Simulation summary

C17H15NO5 (P-1) was studied in r2SCAN+rVV10 shifted to the HSE06 gap, where its RI at 589 nm (vibration direction 19° from a) equals 1.59, its refractive index n at 55° from [010] (λ = 589 nm) equals 1.82 and its refractive index at 589 nm at 33° to the c axis equals 2.04.
GaSeCl (Pnnm) was studied in r2SCAN+rVV10 shifted to the HSE06 gap, where its na(589 nm) equals 2.34, its n (E ∥ b, λ = 589 nm) equals 2.20 and its real part of the refractive index for E ∥ c at 589 nm equals 2.37.
Within r2SCAN shifted to the HSE06 gap with spin–orbit coupling, C8H24Cl4N2Pb (Cmc21) is found to have a na(589 nm) of 1.72, a n (E ∥ b, λ = 589 nm) of 1.78 and a real part of the refractive index for E ∥ c at 589 nm of 1.77.
Within r2SCAN+rVV10 shifted to the HSE06 gap, RbAgZrSe3 (P2_1/m) is found to have a RI at 589 nm (vibration direction 19° from a) of 2.78, a refractive index at 589 nm at 40° to the c axis of 3.17 and a n (E ∥ b, λ = 589 nm) of 3.53.